First-principles data

crystal; space group; functional; result
Cr1 Ga1 V4; C2/m, no. 12; r2SCAN meta-GGA; "Ga 4p orbital occupancy per atom 2.8; band center ε_4p − EF of occupied Ga states -3.10 eV"
NbW4Ir5; P4/mmm; r2SCAN meta-GGA; "Nb 4d orbital occupancy per atom 4.2; band center ε_4d − EF of occupied Nb states -2.52 eV; W 5d orbital occupancy per atom 4.9; band center ε_5d − EF of occupied W states -3.28 eV; Ir 5d orbital occupancy per atom 7.8; band center ε_5d − EF of occupied Ir states -3.58 eV"
ZrAuGaAl; Pmmm; r2SCAN meta-GGA; "Zr 4d orbital occupancy per atom 3.4; band center ε_4d − EF of occupied Zr states -2.31 eV; Au 5d orbital occupancy per atom 9.5; band center ε_5d − EF of occupied Au states -5.24 eV; Ga 4s orbital occupancy per atom 1.1; band center ε_4s − EF of occupied Ga states -6.67 eV"
Pd8 Sc1 Te2; Immm, no. 71; r2SCAN meta-GGA; "Sc 3d orbital occupancy per atom 1.6; band center ε_3d − EF of occupied Sc states -2.81 eV; Pd 4d orbital occupancy per atom 9.3; band center ε_4d − EF of occupied Pd states -2.96 eV; Te 5s orbital occupancy per atom 1.7; band center ε_5s − EF of occupied Te states -12.77 eV"
K1 O6 Ta1 W1; Ima2, no. 46; r2SCAN meta-GGA; "O 2p orbital occupancy per atom 4.9; centroid of the occupied O 2p PDOS (E_VBM = 0) -2.18 eV"
Ba1 Pt2 Sb2; P4/nmm, no. 129; r2SCAN meta-GGA; "Ba 5p orbital occupancy per atom 6.0; band center ε_5p − EF of occupied Ba states -13.50 eV; Pt 5d orbital occupancy per atom 9.2; band center ε_5d − EF of occupied Pt states -3.38 eV; Sb 5s orbital occupancy per atom 1.7; band center ε_5s − EF of occupied Sb states -9.78 eV"
F1 K3 O4 Se1; I4/mcm, no. 140; r2SCAN meta-GGA; "F 2p orbital occupancy per atom 5.9; centroid of the occupied F 2p PDOS (E_VBM = 0) -0.60 eV"
Ga3 Rh1 Ru2; P4/mmm, no. 123; r2SCAN meta-GGA; "Ru 4d orbital occupancy per atom 7.5; band center ε_4d − EF of occupied Ru states -2.06 eV; Rh 4d orbital occupancy per atom 8.4; band center ε_4d − EF of occupied Rh states -2.66 eV; Ga 4s orbital occupancy per atom 0.9; band center ε_4s − EF of occupied Ga states -7.60 eV"
La2Pt2Ag3; C2/m; r2SCAN meta-GGA; "La 5d orbital occupancy per atom 2.2; band center ε_5d − EF of occupied La states -2.81 eV; La 4f orbital occupancy per atom 0.2; band center ε_4f − EF of occupied La states -2.62 eV; Pt 5d orbital occupancy per atom 9.0; band center ε_5d − EF of occupied Pt states -3.33 eV"
Ni2HfGe; Cmcm; r2SCAN meta-GGA; "Ge 4p orbital occupancy per atom 3.2; band center ε_4p − EF of occupied Ge states -4.09 eV"
Br6 In1 K1 Mn2; C2/c, no. 15; r²SCAN+U+rVV10; "In 5p orbital occupancy per atom 0.9; Br 4p orbital occupancy per atom 5.6; centroid of the occupied Br 4p PDOS (E_VBM = 0) -2.61 eV"
C15H18O4S; P-1, no. 2; r²SCAN+rVV10; "C 2p orbital occupancy per atom 2.8; centroid of the occupied C 2p PDOS (E_VBM = 0) -4.81 eV; H 1s orbital occupancy per atom 0.7; centroid of the occupied H 1s PDOS (E_VBM = 0) -5.05 eV; O 2p orbital occupancy per atom 4.5; centroid of the occupied O 2p PDOS (E_VBM = 0) -4.08 eV"
As4 Ba4 Ga1; P42/nmc, no. 137; r²SCAN+rVV10; "Ba 5p orbital occupancy per atom 6.0; band center ε_5p − EF of occupied Ba states -12.91 eV; Ga 4s orbital occupancy per atom 1.1; band center ε_4s − EF of occupied Ga states -6.63 eV; Ga 4p orbital occupancy per atom 2.1; As 4s orbital occupancy per atom 1.7"
P1 Pd6; P21/c, no. 14; r2SCAN meta-GGA; "Pd 4d orbital occupancy per atom 9.3; band center ε_4d − EF of occupied Pd states -2.72 eV; P 3p orbital occupancy per atom 3.2; band center ε_3p − EF of occupied P states -6.03 eV"
La3Cu2Ga7; R-3m; r2SCAN meta-GGA; "La 5d orbital occupancy per atom 2.3; band center ε_5d − EF of occupied La states -2.26 eV; La 4f orbital occupancy per atom 0.2; band center ε_4f − EF of occupied La states -1.52 eV; Cu 3d orbital occupancy per atom 9.7; band center ε_3d − EF of occupied Cu states -3.43 eV"
rock-salt TaC; Fm-3m; r2SCAN meta-GGA; "Ta 5d orbital occupancy per atom 3.7; C 2p orbital occupancy per atom 3.4; band center ε_2p − EF of occupied C states -5.06 eV"
MgFe4(PO4)4; P-1; r²SCAN+U; "Fe 3d orbital occupancy per atom 5.9; centroid of the occupied Fe 3d PDOS (E_VBM = 0) -5.33 eV; P 3p orbital occupancy per atom 1.0; centroid of the occupied P 3p PDOS (E_VBM = 0) -7.09 eV; O 2p orbital occupancy per atom 5.1; centroid of the occupied O 2p PDOS (E_VBM = 0) -4.94 eV"
Sr2MnMoO6; I4/m; r²SCAN+U; "Mn 3d orbital occupancy per atom 5.1; centroid of the occupied Mn 3d PDOS (E_VBM = 0) -2.64 eV; Mo 4d orbital occupancy per atom 3.3; centroid of the occupied Mo 4d PDOS (E_VBM = 0) -5.86 eV; O 2p orbital occupancy per atom 5.1; centroid of the occupied O 2p PDOS (E_VBM = 0) -3.81 eV"
S1 Te2 Zr8; C2/m, no. 12; r2SCAN meta-GGA; "Zr 4d orbital occupancy per atom 3.2; band center ε_4d − EF of occupied Zr states -1.75 eV; Te 5s orbital occupancy per atom 1.6; band center ε_5s − EF of occupied Te states -13.18 eV; Te 5p orbital occupancy per atom 4.2; band center ε_5p − EF of occupied Te states -5.13 eV"
Ba4 In1 Ir1 O8; Cmmm, no. 65; r2SCAN meta-GGA; "Ir 5d orbital occupancy per atom 6.3; centroid of the occupied Ir 5d PDOS (E_VBM = 0) -4.51 eV; O 2p orbital occupancy per atom 5.1; centroid of the occupied O 2p PDOS (E_VBM = 0) -2.96 eV"
Ba1 Bi2 Zr1; R-3m, no. 166; r²SCAN+rVV10; "Ba 5p orbital occupancy per atom 6.0; band center ε_5p − EF of occupied Ba states -13.91 eV; Zr 4d orbital occupancy per atom 2.8; band center ε_4d − EF of occupied Zr states -2.14 eV; Bi 6s orbital occupancy per atom 1.7; band center ε_6s − EF of occupied Bi states -10.62 eV"
Ag1 Mg1 P1; F-43m, no. 216; r2SCAN meta-GGA; "Ag 4d orbital occupancy per atom 9.9; centroid of the occupied Ag 4d PDOS (E_VBM = 0) -4.97 eV; P 3p orbital occupancy per atom 4.8; centroid of the occupied P 3p PDOS (E_VBM = 0) -3.32 eV"
Cs2RbPuF6; Fm-3m; r²SCAN+U; "Pu 5f orbital occupancy per atom 5.2; centroid of the occupied Pu 5f PDOS (E_VBM = 0) -0.36 eV; F 2p orbital occupancy per atom 5.6; centroid of the occupied F 2p PDOS (E_VBM = 0) -5.16 eV"
Hf1 Rh5 Zr2; Pbam, no. 55; r2SCAN meta-GGA; "Hf 5d orbital occupancy per atom 2.8; band center ε_5d − EF of occupied Hf states -3.13 eV; Zr 4d orbital occupancy per atom 2.9; band center ε_4d − EF of occupied Zr states -3.02 eV; Rh 4d orbital occupancy per atom 8.3; band center ε_4d − EF of occupied Rh states -2.75 eV"
Au3 Ba1 Ga1; I4mm, no. 107; r2SCAN meta-GGA; "Ga 4p orbital occupancy per atom 2.6; band center ε_4p − EF of occupied Ga states -3.18 eV"
Fe3 Zn5; Cmmm, no. 65; r2SCAN meta-GGA; "Fe 3d orbital occupancy per atom 6.9; band center ε_3d − EF of occupied Fe states -2.52 eV; Zn 3d orbital occupancy per atom 10; band center ε_3d − EF of occupied Zn states -7.68 eV"
Al2 Au4 Sr1; I4/mmm, no. 139; r2SCAN meta-GGA; "Au 5d orbital occupancy per atom 9.7; band center ε_5d − EF of occupied Au states -5.07 eV; Al 3p orbital occupancy per atom 2.6; band center ε_3p − EF of occupied Al states -4.07 eV"
As2 Au1 Hf6; P-62m, no. 189; r2SCAN meta-GGA; "As 4p orbital occupancy per atom 3.7; band center ε_4p − EF of occupied As states -4.23 eV"
CuAs7PS7Br; P21/c; r²SCAN+rVV10; "S 3p orbital occupancy per atom 4.4; Br 4p orbital occupancy per atom 5.5; centroid of the occupied Br 4p PDOS (E_VBM = 0) -2.16 eV"
Cl2 H1 K3 O6 Pd1 S2; Cmc21, no. 36; r2SCAN meta-GGA; "S 3p orbital occupancy per atom 1.9; centroid of the occupied S 3p PDOS (E_VBM = 0) -6.62 eV; Cl 3p orbital occupancy per atom 5.6; centroid of the occupied Cl 3p PDOS (E_VBM = 0) -1.96 eV; O 2p orbital occupancy per atom 4.9; centroid of the occupied O 2p PDOS (E_VBM = 0) -3.37 eV"
Al1 Cr1 Ga1; P42/mmc, no. 131; r2SCAN meta-GGA; "Al 3p orbital occupancy per atom 2.0; band center ε_3p − EF of occupied Al states -3.93 eV"
Ac1 Cr1 O4; I41/amd, no. 141; r²SCAN+U; "Cr 3d orbital occupancy per atom 3.9; centroid of the occupied Cr 3d PDOS (E_VBM = 0) -4.91 eV; Ac 6d orbital occupancy per atom 1.0; centroid of the occupied Ac 6d PDOS (E_VBM = 0) -4.45 eV; Ac 5f orbital occupancy per atom 0.4; centroid of the occupied Ac 5f PDOS (E_VBM = 0) -3.74 eV"